Simulation summary

We ran r²SCAN on LiCrAsO [Pmma] and found that its electrons per atom (filled shells, O 2p) is 5.1 and its band centre from the Fermi level (filled shells, O 2p) is -3.91 eV.
We ran r²SCAN on Li3Ru2O6 [C2/m] and found that its electron density of states mass is 9.4 m_e, its effective density of conduction states at 300 K is 7.3e+20 per cm³, its distance to the next conduction band of its spin is 0.05 eV, its hole mass is 5.4 m_e, its hole density of states mass is 13 m_e and its effective density of valence states at 300 K is 1.2e+21 per cm³.
We ran r2SCAN+rVV10 on C10H8CoN14 [C2/c] and found that its mean Bader charge (Co) is 1.46 e, its mean Bader charge (C) is 1.27 e, its mean Bader charge (N) is -1.18 e and its mean Bader charge (H) is 0.30 e.
We ran r²SCAN on oxygen interstitial at the PtSi(110)/Si(111) interface (1.3×10¹⁴ atoms/cm²) (remark: another sort of site lies lower; a lone dopant may differ; an idealized interface; this method failed its lab check) and found that its electron barrier is 0.33 eV and its hole barrier is 0.44 eV.
When neutral Ge on the Si site (next to 2 Ge, 4 Mo, 4 Ru and 4 Si) in Mo2Ru3Si3Ge2 [P2/m] (30-atom supercell, elemental reference states) is calculated with r²SCAN, the formation energy is 0.65 eV.
We ran r²SCAN on Y12Ni5In [Immm] and found that its plasma frequency is 1.59 eV, its rms Fermi velocity is 1.59 ×10⁵ m/s, its resistivity times mean free path is 33.7 ×10⁻¹⁶ Ω m², its lowest plasma frequency is 1.51 eV, its highest plasma frequency is 1.71 eV and its resistivity times mean free path along best axis is 30.3 ×10⁻¹⁶ Ω m².
We ran r²SCAN on Ru2AlSn [Fm-3m] and found that its interband ε2 (0.5 eV) is 16, its interband ε2 (0.75 eV) is 5.3, its interband ε2 (1 eV) is 2.5, its interband ε2 (1.25 eV) is 1.9, its interband ε2 (1.5 eV) is 3.2 and its interband ε2 (2 eV) is 9.7.
When the (11-20) surface of CdHgSSe [P3m1] (4.2 Å film) is calculated with r²SCAN, the surface energy is 0.23 J/m2.
When S vacancy in Ba3TiS5 [I4/mcm] (site 4c at 0 0 0, in the growth that favours it most) is calculated with r2SCAN+rVV10 with HSE06 band edges (remark: further charges may be stable), the formation energy with Fermi level at valence band top (charge +2) is -2.19 eV, the formation energy with Fermi level at valence band top (charge +1) is -0.27 eV and the formation energy with Fermi level at valence band top (charge 0) is 1.89 eV.
We ran r²SCAN on ordered Rb0.5K0.5C [Pnma] and found that its quadrupole coupling size (K) is 2.44 MHz, its highest NQR line (K) is 1.33 MHz, its field gradient Vzz (C) is -6.60 ×10²¹ V/m² and its field gradient's asymmetry (C) is 0.01.
When Al3ScO6 [R-3] is calculated with r2SCAN+D3(BJ), the lowest optical phonon at the zone centre (negative if imaginary) is 25.13 cm⁻¹, the mean electronic relative permittivity is 3.499, the long-wavelength refractive index (mean over directions) is 1.871 and the birefringence (extraordinary less ordinary index) is -0.022.
When Ga2CrMoO6 [C2/c] is calculated with r2SCAN+U, the mean phonon frequency (Ga) is 254 cm-1, the mean phonon frequency (Cr) is 309 cm-1, the mean phonon frequency (Mo) is 228 cm-1 and the mean phonon frequency (O) is 486 cm-1.
When the (001) face of LiScSi2O6 [C2/c] (5.0 Å thick film) is calculated with MACE-MPA-0 (machine-learned potential), the surface energy is 1.34 J/m2.
When YSiBO5 [P3_1] (absolute temperature 300 K) is calculated with r²SCAN, the cubic forces at classical thermal displacements percent of harmonic is 12, the four phonon percent of heat carrying phonons scattering is 9 and the tunnelling percent of conductivity is 14.
We ran HSE on the CdS(100) [F-43m]/CdSnAs2(100) [I-42d] heterojunction, lattice match 3 (remark: not checked against measurements) and found that its valence offset (film less substrate) is -1.73 eV and its conduction offset (film less substrate) is 0.19 eV.
When MgZnSeS [R3m] is calculated with r2SCAN+SOC, the r2SCAN gap with the coupling is 2.42 eV.
When Rb2SOF4 [Cmcm] is calculated with r²SCAN, the electron mass (along a) is 1.3 m_e, the electron mass (along c) is 5.9 m_e and the electron mass (along b) is 12 m_e.
We ran r²SCAN on Hf2Si on ZnSe(001) and found that its interface energy is 0.09 J/m².
When LaMnSi3 [I4mm] is calculated with GGA-PBEsol, the lowest optical phonon at the zone centre (negative if imaginary) is 146.7 cm⁻¹.
When Cu2CoFe3(PO4)6 [R3] is calculated with r2SCAN+U, the site moments (Co) is -3.01 μB.
When a Si dopant on an As site (site 1 of 4) in anorpiment (As2S3) (sublattice concentration 1/16) is calculated with HSE06+D3(BJ), the calculated widest gap near the Fermi level is 1.589 eV, the calculated gap between filled and empty levels is 1.589 eV, the net spin moment of the cell is 1 μB and the largest spin moment on one atom is 0.256 μB. When undoped As2S3 (amorphous) is measured, the optical gap is 2.32 eV (298 K, Tauc gap).
When TiMnIr6 [P-6m2] is calculated with r²SCAN, the formation energy is -0.46 eV/atom.
When CaZrO3 [R3c] is calculated with MS-B86bl, the formation energy is -3.22 eV/atom. Experiment gives CaZrO3 (Pnma) a formation enthalpy of -3.6625 eV/atom (298 K).
When RbTlCaBr4 [I4mm] is calculated with r2SCAN+rVV10 shifted to the HSE06 gap, the refractive index at 589 nm (across c) is 1.82 and the refractive index at 589 nm (along c) is 1.87.